Values from experiment

## Tm (hcp, P63/mmc, 2 atoms per cell, 293 K)
Experimental results
cell volume: 60.27 Å³